First-principles data

compound & space group & case & theory & result \\
\hline
tetragonal Bi2AgO4 & P4/ncc, no. 130 & temp. 300 K & r2SCAN & a-axis lattice thermal conductivity of a single 100 nm grain 2.5 W/(m·K); phonon thermal conductivity in the b direction inside one 100 nm grain 2.5 W/(m·K); phonon thermal conductivity in the c direction inside one 100 nm grain 3.5 W/(m·K) \\
orthorhombic Mo3Gd2O12 & - & temp. 300 K & r2SCAN & a-axis lattice thermal conductivity of a single 100 nm grain 0.80 W/(m·K); phonon thermal conductivity in the b direction inside one 100 nm grain 0.79 W/(m·K); phonon thermal conductivity in the c direction inside one 100 nm grain 0.71 W/(m·K) \\
BaCoNb2O8 & P-1 & at 600 K & r2SCAN+U & a-axis lattice thermal conductivity of a single 100 nm grain 1.0 W/(m·K); phonon thermal conductivity in the b direction inside one 100 nm grain 1.5 W/(m·K); phonon thermal conductivity in the c direction inside one 100 nm grain 0.83 W/(m·K) \\
monoclinic VS2O8 & C2/m, no. 12 & temp. 300 K & r2SCAN+U+rVV10 & a-axis lattice thermal conductivity of a single 100 nm grain 1.2 W/(m·K) \\